Simulation summary

* Ca2Pt4AuSn3 (C222, #21), Cd incorporated on the Sn sublattice (5-fold site), 1 in 9: DFT-PBEsol density of states N(E) averaged over approximately EF ± 0.4 eV 0.400 states/eV per atom